compound  space group  functional  result
Zr6MnCu  Cmmm  PBEsol  cell volume V (Z = 2) 306.4 Å³
Al$_2$Ga$_3$P$_2$Sb$_3$  R3m  r2SCAN  cell volume V (hexagonal axes, 30 atoms) 759.2 Å³
HfZrTi2Cu4Si8  I4mm  r2SCAN  cell volume V (32 atoms) 461.5 Å³; volume per atom 14.42 Å³
Mo3Te2Se4  Cm  rev-vdW-DF2  cell volume V 398.9 Å³; number of formula units Z 2; volume per atom 22.16 Å³